DFT results

r²SCAN+rVV10 predicts that the Ga(010)/IrO$_2$(110) (rutile type) interface (remark: this method failed its lab check) has a work of separation of 2.74 J m⁻², an adhesion energy W$_{ad}$ (capped at twice the metal's surface energy) of 2.64 J m⁻² and a Young–Dupré contact angle of 0 deg.

r²SCAN+rVV10 gives the Al(111)/YPt$_3$(111) interface a work of separation of 3.40 J m⁻², a minimum atom–atom distance between film and substrate of 2.38 Å and a contact potential difference Φ(Al) − Φ(YPt$_3$) of -0.330 eV.